Formula; Symmetry; Theory; Result
Fr2NaGaCl6; Fm-3m; r2SCAN+rVV10; "electrons per atom (filled shells, Ga 4s) 0.9; band centre from the valence band top (filled shells, Ga 4s) -6.97 eV; electrons per atom (filled shells, Ga 4p) 1.5; electrons per atom (filled shells, Cl 3p) 5.6; band centre from the valence band top (filled shells, Cl 3p) -1.15 eV"
OsBr₄; Pbca; r2SCAN+rVV10; "energy above hull 32 meV/atom; cohesive energy 3.09 eV/atom; density 6.13 g/cm³; formation energy with spin-orbit coupling -0.193 eV/atom"